First-principles data

According to r²SCAN, La4Mg3Zn [P4/mmm] has a cell volume of 241.0 Å³ and a number of atoms in the cell of 8.